[DFT-r2SCAN] zirconium molybdenum beryllium carbide ZrMo2Be2C4 (R-3m): cell volume (hexagonal axes, Z = 3) = 258.9 Å³
[DFT-r2SCAN] double perovskite Ba2BiO6Y: cell volume = 636.8 Å³, number of atoms in the cell = 40
[DFT-PBE] Cr3GeO8 (Pmmm): cell volume = 116.4 Å³, number of atoms in the cell = 12, volume per atom = 9.700 Å³
[DFT-r2SCAN] Mn24Fe5 (Fmm2): cell volume (Z = 4) = 1586 Å³
[r2SCAN+rVV10] Sn3Ge20 (Pm-3n): cell volume = 1254 Å³, number of atoms in the cell = 46, volume per atom = 27.27 Å³
[BEEF-vdW] In7Sn3 intermetallic (C2/m): cell volume (20 atoms) = 578.3 Å³
[DFT (LDA)] strontium zirconium titanium oxide Sr2ZrTiO6 (Pmm2): cell volume = 127.4 Å³, number of formula units Z = 1
[PET-MAD-S 1.6 (machine-learned potential)] sodium indium cobalt oxide Na3In2CoO6 (C2/m): cell volume (Z = 2) = 271.6 Å³
[DFT-PBEsol] SiO2 (silica) (C2/m): cell volume = 218.3 Å³, number of formula units Z = 8
[PET-OMAD-S (machine-learned potential)] ordered Sn0.25Si0.25Ge0.5 (Cm): cell volume (24 atoms) = 588.5 Å³, volume per atom = 24.52 Å³
[PET-OMat-S (machine-learned potential)] In8SSeTe6 (Cmm2): cell volume = 1040 Å³, number of formula units Z = 2
[GAM] Ca8Co (Fm-3m): cell volume (36 atoms) = 1356 Å³, volume per atom = 37.65 Å³
[r2SCAN+rVV10] potassium chromium zirconium sulfide KCrZrS4 (P2/m): cell volume (Z = 1) = 164.8 Å³
[DFT-PBEsol] hafnium zirconium oxide HfZr4O10 (R-3m): cell volume (hexagonal axes) = 489.3 Å³, number of formula units Z = 3
[DFT-HSE06] orthorhombic copper zinc silicon selenide: cell volume (Z = 2) = 344.5 Å³
[DFT-HSE06] ordered Ge0.6Sn0.4Se0.4Te0.6 (C2/m): cell volume = 540.9 Å³, number of atoms in the cell = 20
[DFT-PBEsol] PtCuBe2 (Fm-3m): cell volume = 167.2 Å³, number of atoms in the cell = 16, volume per atom = 10.45 Å³
[DFT-r2SCAN] Pa3UN7 (Cmcm): cell volume (Z = 4) = 623.0 Å³
[DFT-HSE06] lutetium iron silicide LuFeSi (Cmcm) (remark: doubtful: it relaxed to a cell whose proportions differ from the given one's by over 8%): cell volume = 210.8 Å³, number of formula units Z = 4
[DFT-PBEsol] FNiPSn (P4/mmm): cell volume = 65.69 Å³, number of formula units Z = 1
[r2SCAN+rVV10] Sc3Al2N5 (I-4m2): cell volume = 254.4 Å³, number of atoms in the cell = 20
[r2SCAN+U] CsPbMoF6 (Imma): cell volume (36 atoms) = 693.0 Å³
[DFT-r2SCAN] BeCu2S3SeSn (P1): cell volume (8 atoms) = 152.9 Å³, volume per atom = 19.12 Å³
[DFT-r2SCAN] iridium germanide Ir6Ge (Pmc21): cell volume (Z = 10) = 1035 Å³
[rVV10] Ge2InSbTe5 (P3m1): cell volume (18 atoms) = 563.0 Å³
[r2SCAN+rVV10] calcium indium nitride CaIn2N2 (R-3m): cell volume (hexagonal axes) = 241.8 Å³, number of formula units Z = 3, volume per atom = 16.12 Å³
[r2SCAN+rVV10] barium lanthanum telluride Ba5La3Te8 (R-3m): cell volume (hexagonal axes) = 1864 Å³, number of formula units Z = 3
[r2SCAN+rVV10] C18H26MgN8O10S2 (P-1): cell volume = 631.8 Å³, number of formula units Z = 1, volume per atom = 9.720 Å³
[DFT-r2SCAN] YMgPt4Ga2 intermetallic (R-3m): cell volume (hexagonal axes) = 408.2 Å³, number of formula units Z = 3, volume per atom = 17.01 Å³
[HISS] Br3PSr3 (Pm-3m): cell volume (7 atoms) = 236.9 Å³
[DFT-PBEsol] AsBInSb (Pmm2): cell volume = 271.6 Å³, number of formula units Z = 3, volume per atom = 22.64 Å³
[r2SCAN+D3(BJ)] Hf3Ru2Ga intermetallic (P4/mmm): cell volume = 102.5 Å³, number of atoms in the cell = 6, volume per atom = 17.08 Å³